hexagonal Dy2NiAs2 [P6_3/mmc, hexagonal], n-type carriers by HSE => highest power factor over relaxation time (300 K) 3.7 ×10¹⁰ W/(m K² s), highest power factor over relaxation time (600 K) 9.8 ×10¹⁰ W/(m K² s), highest power factor over relaxation time (900 K) 15 ×10¹⁰ W/(m K² s)
PdAlSb [F-43m] by r²SCAN => formation energy -0.45 eV/atom
pseudowollastonite-type BaGeO3 [C2/c] by r²SCAN => gap slope with pressure 47.5 meV/GPa, computed gap slope with log volume -2.90 eV, computed least direct gap slope with log volume -3.14 eV, hydrostatic bulk modulus 60.9 GPa
orthorhombic Ca2FeRhSn4 [Amm2, orthorhombic] by r²SCAN => computed band gap 0.00 eV